Li2BaMnV2O8 in #147 was studied in r²SCAN+U, where its root-mean-square displacement of Li along one axis at 298 K equals 0.110 angstrom, its root-mean-square displacement of Ba along one axis at 298 K equals 0.091 angstrom, its root-mean-square displacement of Mn along one axis at 298 K equals 0.080 angstrom, its root-mean-square displacement of V along one axis at 298 K equals 0.072 angstrom and its root-mean-square displacement of O along one axis at 298 K equals 0.097 angstrom.
Within r2SCAN, GaSbO4 in #109 is found to have an elastic constant C11 of 437 GPa, an elastic constant C12 of 13.2 GPa, an elastic constant C13 of 153 GPa, an elastic constant C33 of 449 GPa, an elastic constant C44 of 113 GPa and an elastic constant C66 of 50.4 GPa.
Within r²SCAN with HSE06 band edges, a La_Sr center in SrZn2As2 in #164 is found to have a (+/0) defect level above the top of the valence band of 1.14 eV and a (+/0) defect level below the bottom of the conduction band of 0.01 eV.
B on O's site in Dy2O3 in Ia-3 was studied in HSE06 (remark: further charges may be stable; 4f levels left out), where its (3+/2+) defect level above the top of the valence band equals 3.61 eV, its (3+/2+) defect level below the bottom of the conduction band equals 1.87 eV, its (2+/0) defect level above the top of the valence band equals 4.19 eV, its (2+/0) defect level below the bottom of the conduction band equals 1.30 eV, its (0/−) defect level above the top of the valence band equals 4.35 eV and its (0/−) defect level below the bottom of the conduction band equals 1.14 eV.
C12H22N2O3S in #7 was studied in r²SCAN+rVV10 shifted to the HSE06 gap, where its absorption threshold for vertical transitions at α = 1 μm⁻¹ equals 4.64 eV, its calculated onset–gap separation (E_onset − E_gap) equals 0.02 eV, its absorption threshold for vertical transitions at α = 10 μm⁻¹ equals 4.64 eV, its direct contribution to the absorption coefficient at 589 nm equals 0.00 per μm and its ideal solar cell efficiency η (thickness L = 0.5 μm, direct absorption) equals 0.0 %.
Within PBEsol, Ba2Bi3 in Immm (+2% biaxial strain in the (001) plane) is found to have a density of electronic states g(E) within roughly 0.2 eV on either side of the Fermi level of 0.487 states/eV per atom, a strain energy of 7.708 meV/atom and an average in-plane stress (σxx + σyy)/2 (tensile > 0) of 1.585 GPa.
Within LDA, Ir4Sb4TeS3 in #146 is found to have a formation enthalpy of -0.53 eV atom⁻¹.
Cu2ZrSe2S in C2/m was studied in r²SCAN shifted to the HSE06 gap, where its calculated onset–gap separation (E_onset − E_gap) equals 0.43 eV, its absorption threshold for vertical transitions at α = 10 μm⁻¹ equals 2.12 eV, its direct contribution to the absorption coefficient at 589 nm equals 9.3 per μm and its ideal solar cell efficiency η (thickness L = 0.5 μm, direct absorption) equals 21.3 %.
Within r2SCAN, Ir2Pt in P-3m1 is found to have a number of 5d electrons per iridium atom in filled states of 7.8, a mean energy of the filled iridium 5d states measured from the Fermi level of -3.89 eV, a number of 5d electrons per platinum atom in filled states of 8.9 and a mean energy of the filled platinum 5d states measured from the Fermi level of -3.99 eV.
C18H14ClNO2 in #4 was studied in r²SCAN+rVV10 shifted to the HSE06 gap, where its n (λ = 589 nm, E at 41° to a) equals 1.80, its index of refraction for b-polarized light (589 nm) equals 1.83 and its refractive index n for 589 nm light polarised at 37° to the c axis equals 1.99.
Within r2SCAN, the TaMoNiB2(0 1 1) surface in #44 (non-spin-polarized) is found to have a γ_surf of 3.55 J/m^2.
Cd2TeS in #156 was studied in r²SCAN+rVV10, where its average QTAIM atomic volume of Cd equals 22.5 Å3, its average QTAIM atomic volume of Te equals 41.5 Å3 and its average QTAIM atomic volume of S equals 31.9 Å3.
Within r²SCAN+U, the Mg2VO4(1 1 0) surface in #141 (outermost layer half a layer of Mg2O4, subsurface V, from the bulk band edges) is found to have a surface IP of 4.79 eV.
Within r2SCAN, CdZn4Se5 in I-4m2 is found to have a formation enthalpy of -0.82 eV atom⁻¹.
cubic HoRh(110) on cubic RbCl(110), lattice match 4 was studied in r²SCAN+rVV10, where its minimum interfacial distance equals 2.78 angstrom and its interface dipole potential equals 2.14 eV.
PdSnS in #29 was studied in HSE06 + spin-orbit coupling, where its intrinsic σ/τ at 300 K equals 0.0045 ×10¹⁸ per Ω m s, its intrinsic σ/τ at 600 K equals 0.38 ×10¹⁸ per Ω m s and its intrinsic σ/τ at 900 K equals 2.2 ×10¹⁸ per Ω m s.
Within r2SCAN, Al4PAsSb2 in #8 is found to have a formation enthalpy of -0.43 eV atom⁻¹.
Within r²SCAN+rVV10, H3PO3 in Pna21 is found to have a me* of 2.80 m_e.
Within evGW0@r²SCAN, C2H3AuClN in #11 (at 2 gigapascals) is found to have a calculated smallest valence-to-conduction band gap at the same k-point of 5.655 eV.
Within r2SCAN, Ni9Se2S4 in #150 is found to have a modulus of elasticity in shear of 59 GPa and a Young's modulus of elasticity of 153 GPa.
Within r2SCAN, Ni3Cu2 in #166 is found to have a Vzz at the Cu nucleus of -0.49 ×10²¹ V/m², a copper electric field gradient (EFG) asymmetry parameter of 0.00, a Cu quadrupolar coupling magnitude of 2.60 MHz and a position of the highest-frequency peak in the copper NQR spectrum of 1.30 MHz.
CePaO4 in #166 was studied in r2SCAN, where its minimum Pa–O interatomic distance equals 2.19 angstrom and its minimum Ce–O interatomic distance equals 2.45 angstrom.
KRbLaYTe4 in #10 ((001) in-plane biaxial strain of +1.6%) was studied in SOGGA, where its lowest q = 0 optical phonon frequency ν_opt (minus sign if imaginary) equals 44.57 cm^-1.
ZnGeP2 in P-4m2 was studied in r2SCAN, where its mean phonon frequency ⟨ω⟩ for Zn atoms equals 162 cm^-1, its mean phonon frequency ⟨ω⟩ for Ge atoms equals 193 cm^-1 and its mean phonon frequency ⟨ω⟩ for P atoms equals 312 cm^-1.